Simulation summary

Lu$_3$AlO$_6$ (space group R$\bar{3}$), mobile electrons / r2SCAN + SOC / highest power factor normalised by the relaxation time at 300 K with a Seebeck coefficient of magnitude no less than 100 microvolts per K: 2.7 ×10¹⁰ W/(m K² s) / highest power factor normalised by the relaxation time at 600 K with a Seebeck coefficient of magnitude no less than 100 microvolts per K: 6.9 ×10¹⁰ W/(m K² s) / highest power factor normalised by the relaxation time at 900 K with a Seebeck coefficient of magnitude no less than 100 microvolts per K: 12 ×10¹⁰ W/(m K² s)
NdCuGa$_3$ (space group I4mm) / DFT-r2SCAN / unscreened intraband plasma energy: 4.92 eV / minimum unscreened ħω_p over polarizations: 4.21 eV / first (lowest) plasmon energy: 13.88 eV / solar-weighted absorptance of an optically thick sample: 38 % / luminous transmittance of a 10 nm thick film: 17 % / hyperbolic bandwidth: 0.00 eV
CsRbNaCl$_3$ (space group P2$_1$/m) / r2SCAN+rVV10 / hole effective mass along the a axis: 0.89 mₑ / b-axis hole effective mass: 8.8 mₑ
PdAu$_2$Zn$_8$ (space group Imm2) / DFT-r2SCAN / resistivity × MFP, worst axis: 16.4 ×10⁻¹⁶ Ω m²
NaAlSbH (space group P63mc), on the lattice of NaAlAsH / DFT-HSE06 (remark: without LO-TO splitting) / top zone-centre optical mode: 1737 cm^-1
K4N2Br3 (space group C2/c) / r2SCAN+rVV10 / energy above the convex hull: 63 meV per atom / cohesion energy: 3.31 eV atom⁻¹ / ρ: 2.56 g/cm^3
PrNi$_4$B (space group P6/mmm) / DFT-r2SCAN / average volume per atom: 12.8 Å^3/atom
cubic InAs(110)/tetragonal AgAlTe$_2$(110) interface, fit 2 / r2SCAN+rVV10 with dielectric-dependent hybrid r2SCAN band edges (remark: this method missed its lab check) / ΔE$_v$ (film relative to the substrate): 0.40 eV / ΔE$_c$ (film relative to the substrate): -1.60 eV
Nb$_2$SiGeSe$_2$ (space group P$\bar{4}$m2) / optPBE-vdW / average volume per atom: 19.6 Å^3/atom
Sr2MgMoO6 (space group I4/m), Mo on Mg's site / DFT-HSE06 (remark: further charges may be stable) / ε(4+/3+) − E$_v$: 3.07 eV / E$_c$ − ε(4+/3+): 0.47 eV / ε(3+/1+) − E$_v$: 3.25 eV / E$_c$ − ε(3+/1+): 0.29 eV
GaAl$_3$PAs$_3$ (space group Cm), -1.5% biaxial strain in the (010) plane / DFT-r2SCAN / longest P–neighbour distance in the first coordination sphere: 2.392 Å / strain along the (010) plane normal: 0.910 %
Rb$_2$BaZn$_2$O$_4$ (space group C2/m) / DFT-r2SCAN / O 2p electron count per atom (filled states): 5.4 / centroid of the occupied O 2p PDOS (E$_{VBM}$ = 0): -1.46 eV
Ca$_3$La$_5$N$_7$ (space group R3m) / DFT-r2SCAN / ρ: 5.34 g/cm^3 / energy above the convex hull of competing phases: 68 meV per atom / cohesion energy: 5.23 eV atom⁻¹ / electronic DOS g(E$_F$): 0.05 per eV per atom
GaV4S8 (space group F-43m) / DFT-r2SCAN / abs. cross section per particle volume (small sphere in water, 400–700 nm): 10 μm²/μm³ / abs. cross section per particle volume (small sphere in water, 700–1350 nm): 2.5 μm²/μm³
L12 trinickel silicide, -2% biaxial strain in the (110) plane / DFT-PBEsol / DOS within ~0.2 eV of E$_F$: 0.530 states/eV per atom / mean Fermi speed: 1.562 10⁵ m/s / elastic strain energy: 12.19 meV per atom / mean in-plane stress (negative in compression): -9.583 GPa
bixbyite indium sesquioxide, Mg$_\text{In}$–N$_\text{O}$ center / DFT-HSE06 (remark: shallow levels aren't counted) / q$_{min}$ (most negative stable charge): -1 e
SrNi$_2$V$_2$O$_8$ (space group R$\bar{3}$) / DFT-HSE06 / calculated band gap: 4.19 eV
ScAgCuIn (space group F-43m) / DFT-HSE06 / formation energy per atom: -0.35 eV atom⁻¹
C$_{14}$H$_8$CdN$_4$O$_4$ (space group P2$_1$/c) / r2SCAN+rVV10 / energy above the convex hull: 215 meV per atom / cohesion energy: 5.36 eV atom⁻¹ / ρ: 2.18 g/cm^3
glassy Fe$_{80}$Co$_9$P$_{11}$ / DFT-r2SCAN (remark: a learned potential made the glass) / mass density: 7.423 g/cm^3 / average atomic coordination: 12.45 / average bond length d$_{avg}$: 2.577 Å / formation energy: -0.015 eV atom⁻¹
SrSn$_2$O$_3$ (space group Pcca), mobile electrons / r2SCAN + SOC / Seebeck coefficient at 300 K and a carrier concentration of 1e+18 cm⁻³: -566 uV/K / Seebeck coefficient at 300 K and a carrier concentration of 1e+19 cm⁻³: -369 uV/K / Seebeck coefficient at 300 K and a carrier concentration of 1e+20 cm⁻³: -183 uV/K / Seebeck coefficient at 300 K and a carrier concentration of 1e+21 cm⁻³: -48 uV/K
CuAlGe2S6 (space group C2/c) / DFT-r2SCAN / S 3p electron count per atom (filled states): 4.6 / centroid of the occupied S 3p PDOS (E$_{VBM}$ = 0): -3.12 eV
Mn$_2$FeAl (space group Imm2) / DFT-r2SCAN / rigidity modulus: 77.4 GPa / Young's modulus (Y): 186 GPa / Poisson's ratio: 0.20 / ρ: 6.18 g/cm^3 / bulk modulus of elasticity: 104 GPa / Ranganathan–Ostoja-Starzewski anisotropy index: 2.0
Pt4BiSb3Se4 (space group Cm) / DFT-PBEsol / average volume per atom: 22.4 Å^3/atom